DFT results

ordered HfAs0.5P0.5 (space group R3m) by r²SCAN => N(EF) including spin-orbit coupling 0.11 per eV per atom
U3Rh3Sb4 (space group I-43d) by r²SCAN => N(EF) including spin-orbit coupling 1.03 per eV per atom
Ag7InMg2Sb2 (space group Cmmm) by r²SCAN => N(EF) including spin-orbit coupling 0.20 per eV per atom
GdO6Pa2 (space group Immm) by r²SCAN => N(EF) including spin-orbit coupling 0.66 per eV per atom
Ba3Sr4Au2 (space group C2/m) by r²SCAN => N(EF) including spin-orbit coupling 0.76 per eV per atom
Al2Au5La (space group Immm) by r²SCAN => N(EF) including spin-orbit coupling 0.36 per eV per atom
K3La2S6Th (space group C2/m) by r²SCAN+rVV10 => N(EF) including spin-orbit coupling 0.39 per eV per atom
Hf2Si2W (space group P4/mbm) by r²SCAN => N(EF) including spin-orbit coupling 0.20 per eV per atom, E_coh (SOC) 6.54 eV/atom
HfMg6Y (space group Cmmm) by r²SCAN => N(EF) including spin-orbit coupling 0.43 per eV per atom, E_coh (SOC) 2.51 eV/atom
Ni4PdPt5 (space group Pmmm) by r²SCAN => N(EF) including spin-orbit coupling 0.94 per eV per atom
ScRh2Sn (space group P4/mmm) by r²SCAN => N(EF) including spin-orbit coupling 0.43 per eV per atom
IrPt5V2 (space group Amm2) by r²SCAN => N(EF) including spin-orbit coupling 0.97 per eV per atom, E_coh (SOC) 5.63 eV/atom
Ir4Ru (space group I4/m) by r²SCAN => N(EF) including spin-orbit coupling 0.85 per eV per atom, E_coh (SOC) 6.37 eV/atom
Mg2Rh3Sn2 (space group R-3m) by r²SCAN => N(EF) including spin-orbit coupling 0.58 per eV per atom
Ba2AuZn3 (space group Fmmm) by r²SCAN => N(EF) including spin-orbit coupling 0.56 per eV per atom
Sc2AgAuSn2 (space group Pm) by r²SCAN => N(EF) including spin-orbit coupling 0.07 per eV per atom